Simulation summary

Compound & Space group & Functional & Remark & Result \\
\hline
Li2TaF7 (lithium tantalum fluoride) & R3m & r²SCAN & - & net magnetic moment 0.00 μB per formula unit \\
Fe3Ir4Ga intermetallic & P4/mmm & r²SCAN & - & net moment per formula unit 13.19 μB \\
CuV2S4 (copper vanadium sulfide) & F-43m & GGA-PBEsol & the magnetic order is undecided & magnetic moment 0.00 μB per formula unit \\
Mg15Ga4O21 (magnesium gallium oxide) & Cm & HSE & - & magnetic moment 0.00 μB/formula unit \\
Mg2Zn intermetallic & Ibam & r²SCAN & - & total magnetic moment per formula unit 0.00 μB \\
MnGe(SO4)3 & R3c & r²SCAN+U & - & total spin moment 0.00 μB per formula unit \\
MnTiO3-II & - & GGA-PBE & not the ground state & magnetic moment 5.0 μB/formula unit \\
Ba6SrBi3F8 (barium strontium bismuth fluoride) & Pbam & r²SCAN+rVV10 & - & total spin moment 0.00 μB/formula unit \\
LuSb15Br48 & Cm & HSE06+D3 & - & total spin moment per formula unit 0.00 μB \\
MgIn7Si4F24 & P-43m & r²SCAN & - & magnetic moment per formula unit 0.00 μB \\
LaDySi (lanthanum dysprosium silicide) & Pnma & r²SCAN & 4f moments left out & net moment 1.79 μB/formula unit \\
NiFe2CrO6 & R3 & r²SCAN & - & net moment m per formula unit 0.00 μ_B \\
Ta3N2 (tantalum nitride) & P63/mcm & r²SCAN & - & net moment m per formula unit 0.00 μ_B \\
CuAlS2 & Pna21 & HSE & - & magnetic moment per formula unit 0.00 μB \\
TaVCN & R3m & r²SCAN & - & magnetic moment 0.00 μB per formula unit \\
NaPt2Al intermetallic & P63/mmc & r²SCAN & - & total magnetic moment per formula unit 0.00 μB \\
Rb2GeCl6 & Fm-3m & r²SCAN+rVV10 & - & total magnetic moment 0.00 μB per formula unit \\
KCuNiF5 & Imma & PBE+U & another spin order may be lower & magnetic moment per formula unit 1.00 μB \\
BaCuV2O7 (barium copper vanadium oxide) & Pnma & r²SCAN & - & total spin moment 1.00 μB/formula unit \\
K3Sc2TiTe6 & C2/m & r²SCAN+rVV10 & - & total magnetic moment 0.00 μB/formula unit \\
GaGeAs & Imm2 & r²SCAN+rVV10 & - & magnetic moment 0.00 μB/formula unit \\
TaCo3 intermetallic & Fmmm & HSE & another spin order may be lower & magnetic moment per formula unit 3.80 μB \\
Li2SrSiTe4 & Pnma & r²SCAN+rVV10 & - & magnetic moment 0.00 μB per formula unit \\
KLiBe2F6 (potassium lithium beryllium fluoride) & P3 & r²SCAN+rVV10 & - & magnetic moment 0.00 μB/formula unit \\